Simulation summary

Compound, Space group, Functional, Result
columbite TiO2, -, rigid-ion Morse (force field), volume of the unit cell (12 atoms) 124.9 Å³; volume per atom 10.41 Å³
CsRbYInO4, P2/m, DFT-PBEsol, unit-cell volume (8 atoms) 133.6 Å³